compound	space group	method	remark	result	experimental value
BaSnRuO₆	No. 163	r²SCAN	-	E above hull 86 meV atom⁻¹; cohesive energy (E_coh) 4.93 eV atom⁻¹; density ρ 5.36 g/cc; formation energy with SOC -1.745 eV atom⁻¹	-
C13H16AgBrN2	P-1	r²SCAN+rVV10	-	E above hull 172 meV atom⁻¹; cohesive energy (E_coh) 4.67 eV atom⁻¹; density ρ 1.93 g/cc	-
Cd3ZnTe4	P-43m	r²SCAN+rVV10	-	E above hull 8 meV atom⁻¹; cohesive energy (E_coh) 2.47 eV atom⁻¹; density ρ 5.77 g/cc; formation energy with SOC -0.505 eV atom⁻¹	-
KZnPd₂F₈	No. 2	r²SCAN	-	E above hull 92 meV atom⁻¹; cohesive energy (E_coh) 3.42 eV atom⁻¹; density ρ 4.43 g/cc	-
KMnPuBr₆	No. 163	r²SCAN+U	-	E above hull 20 meV atom⁻¹; density ρ 4.21 g/cc	-
Fe₂TiO₅	No. 15	r²SCAN+U	-	E above hull 32 meV atom⁻¹; density ρ 4.74 g/cc	density = 4.81 g/cm³ (monoclinic, V3O5 type, single crystal, directly measured density, not X-ray)
C12H19BiCl2N2	P-1	r²SCAN+rVV10	-	E above hull 164 meV atom⁻¹; cohesive energy (E_coh) 4.38 eV atom⁻¹; density ρ 2.09 g/cc; formation energy with SOC -0.161 eV atom⁻¹	-
LaNpO₄(OH)₂	No. 2	r²SCAN	-	E above hull 50 meV atom⁻¹; cohesive energy (E_coh) 5.45 eV atom⁻¹; density ρ 5.92 g/cc; formation energy with SOC -2.486 eV atom⁻¹	-
TlPb₂InCl₈	No. 10	r²SCAN+rVV10	-	E above hull 82 meV atom⁻¹; cohesive energy (E_coh) 3.16 eV atom⁻¹; density ρ 4.63 g/cc; formation energy with SOC -1.284 eV atom⁻¹	-
Mg5P8	C2/m	r²SCAN	-	E above hull 77 meV atom⁻¹; cohesive energy (E_coh) 3.26 eV atom⁻¹; density ρ 2.57 g/cc	-
KCu₂TeCl₈	No. 2	r²SCAN+rVV10	-	E above hull 53 meV atom⁻¹; cohesive energy (E_coh) 2.85 eV atom⁻¹; density ρ 3.04 g/cc; formation energy with SOC -1.000 eV atom⁻¹	-
DyHBr2	R3m	r²SCAN+rVV10	4f levels left out	E above hull 0.0 meV atom⁻¹; density ρ 6.14 g/cc	-
K3Pr2HoSe6	C2/m	r²SCAN+rVV10	4f levels left out	E above hull 5 meV atom⁻¹; density ρ 4.78 g/cc	-
CsK₂NbO₄	No. 121	r²SCAN	-	E above hull 2 meV atom⁻¹; cohesive energy (E_coh) 4.91 eV atom⁻¹; density ρ 3.55 g/cc	-
K2NaH3	P-3m1	r²SCAN	-	E above hull 31 meV atom⁻¹; cohesive energy (E_coh) 1.89 eV atom⁻¹; density ρ 1.48 g/cc	-
Ca₃VN₃	No. 63	r²SCAN	-	E above hull 0.0 meV atom⁻¹; cohesive energy (E_coh) 4.88 eV atom⁻¹; density ρ 3.20 g/cc	-